Calculated properties

## monoclinic La$_{2}$O$_{6}$RhY [Pc]
r2SCAN+rVV10 results
cell volume (Z = 4): 547.6 Å³
volume per atom: 13.69 Å³

## tetragonal O$_{12}$Pt$_{2}$Ru$_{3}$Zn [P$\bar{4}$2$_{1}$m]
DFT (r2SCAN) results
unit cell volume: 383.8 Å³
number of formula units Z: 2
volume per atom: 10.66 Å³

## rhombohedral BiCuSeTe [R$\bar{3}$m]
r2SCAN+D3(BJ) results
unit-cell volume (hexagonal axes): 637.6 Å³
number of atoms in the cell: 24

## rhombohedral GaO$_{3}$Sc [R32]
DFT (PBEsol) results
unit-cell volume (hexagonal axes, Z = 6): 318.2 Å³